Computed values

## Cs₂SiSb₂ (Ibam)
r2SCAN meta-GGA results
shear modulus μ: 6 GPa
Young's modulus: 16 GPa

## In₂Al₄P₅Sb (P3m1)
M06-SX results
computed minimum direct band gap: 1.377 eV